| Compound | Symmetry | Functional | Cell volume V (6 atoms) [Å³] |
|---|---|---|---|
| trigonal Tl₃ClBr₂ | P-3m1, no. 164 | GGA-PBEsol | 204.3 |